DFT results

formula	symmetry	functional	result
In$_{2}$Pd$_{4}$Sc$_{3}$	P$\bar{3}$m1	r²SCAN	unscreened Drude ħω_p 3.15 eV; unscreened plasma energy (minimum over polarisation directions) 2.47 eV; lowest bulk plasmon energy 11.98 eV; localized surface plasmon resonance quality factor −ε$_{1}$/ε$_{2}$ at 633 nm 0.26; percentage of solar radiation absorbed by an opaque slab 43 %; visible light transmittance of a 10 nm film 43 %
Sn$_{2}$Ga$_{3}$AgCa$_{3}$	P$\bar{6}$2m	r²SCAN	unscreened Drude ħω_p 3.42 eV; unscreened plasma energy (minimum over polarisation directions) 3.24 eV; lowest bulk plasmon energy 13.15 eV; localized surface plasmon resonance quality factor −ε$_{1}$/ε$_{2}$ at 633 nm 0.29; percentage of solar radiation absorbed by an opaque slab 39 %; visible light transmittance of a 10 nm film 18 %
Au$_{5}$Ag$_{2}$La$_{4}$	P2/m	r²SCAN	unscreened Drude ħω_p 3.54 eV; unscreened plasma energy (minimum over polarisation directions) 3.37 eV; lowest bulk plasmon energy 10.68 eV; localized surface plasmon resonance quality factor −ε$_{1}$/ε$_{2}$ at 633 nm 0.67; percentage of solar radiation absorbed by an opaque slab 37 %; visible light transmittance of a 10 nm film 41 %
YScAsTe	R3m	r2SCAN+rVV10	unscreened Drude ħω_p 2.94 eV; unscreened plasma energy (minimum over polarisation directions) 1.46 eV; lowest bulk plasmon energy 0.88 eV; onset of interband transitions 0.95 eV; energy width of the transparent range above the plasmon 0.07 eV; percentage of solar radiation absorbed by an opaque slab 62 %